r²SCAN gives Cm6TeO12 (R-3) a size of the spin moment μ<sub>S</sub> per curium atom with spin-orbit interaction included of 6.12 μ_B.